First-principles data

Task: estimate the HSE06 with r2SCAN's spin-orbit shift result for the 2D heterostructure PdSe$_2$/In2Se3-tet.
Answer: calculated band gap E$_g$ of In$_2$Se$_3$-tet 1.50 eV and calculated band gap E$_g$ of PdSe$_2$ 2.25 eV

Q: What does HSE06 with r2SCAN's spin-orbit shift give for the 2D heterostructure ScOBr/BiTeBr?
A: The calculated band gap E$_g$ of BiTeBr is 1.41 eV and the calculated band gap E$_g$ of ScOBr is 4.83 eV.

Q: What does HSE06 with r2SCAN's spin-orbit shift give for the 2D heterostructure HfSeS/Mo$_{0.25}$W$_{0.75}$Te$_2$ (remark: unreliable, as it has next to no gap)?
A: The calculated band gap E$_g$ of Mo$_{0.25}$W$_{0.75}$Te$_2$ is 1.223 eV and the calculated band gap E$_g$ of HfSeS is 1.411 eV.

Q: What does HSE06 with r2SCAN's spin-orbit shift give for the 2D heterostructure phosphorene/HfS$_2$?
A: The calculated band gap E$_g$ of HfS$_2$ is 2.007 eV and the calculated band gap E$_g$ of phosphorene is 1.554 eV.

Task: estimate the HSE06 with r2SCAN's spin-orbit shift result for the 2D heterostructure GaS/Sb$_2$Te$_3$.
Answer: calculated band gap E$_g$ of Sb$_2$Te$_3$ 0.718 eV and calculated band gap E$_g$ of GaS 3.297 eV

Task: estimate the HSE06 with r2SCAN's spin-orbit shift result for the 2D heterostructure ZrS$_2$/PtSeS.
Answer: calculated band gap E$_g$ of PtSeS 2.11 eV and calculated band gap E$_g$ of ZrS$_2$ 1.98 eV

Task: estimate the HSE06 with r2SCAN's spin-orbit shift result for the 2D heterostructure ZrS$_2$/HfS$_3$.
Answer: calculated band gap E$_g$ of HfS$_3$ 1.94 eV and calculated band gap E$_g$ of ZrS$_2$ 1.98 eV

Task: estimate the HSE06 with r2SCAN's spin-orbit shift result for the 2D heterostructure MoTeS/WTeSe.
Answer: calculated band gap E$_g$ of WTeSe 1.49 eV and calculated band gap E$_g$ of MoTeS 1.49 eV

Q: What does HSE06 with r2SCAN's spin-orbit shift give for the 2D heterostructure PtTeSe/phosphorene?
A: The calculated band gap E$_g$ of phosphorene is 1.554 eV and the calculated band gap E$_g$ of PtTeSe is 1.131 eV.

Q: What does HSE06 with r2SCAN's spin-orbit shift give for the 2D heterostructure CdCl$_2$/In2Se3-tet?
A: The calculated band gap E$_g$ of In$_2$Se$_3$-tet is 1.50 eV and the calculated band gap E$_g$ of CdCl$_2$ is 5.39 eV.